Compound & Space group & System & Theory & Result \\
\hline
InGeSbO6 & P312 & temperature: 300, carriers: electrons, doping: 19 & DFT-r2SCAN & electron deformation potential 10.00 eV; ε$_∞$ (AMSET input) 4.0; total (electronic + ionic) dielectric constant passed to AMSET 11.4; effective polar-optical-phonon (POP) energy 60 meV; P-wave modulus (AMSET input) 302 GPa \\
LiSrBi & #194 & temperature: 600, bands: hse06, carriers: electrons, doping: 19 & strained cells' levels (r2SCAN, without spin-orbit coupling) & electron deformation potential 2.1 eV \\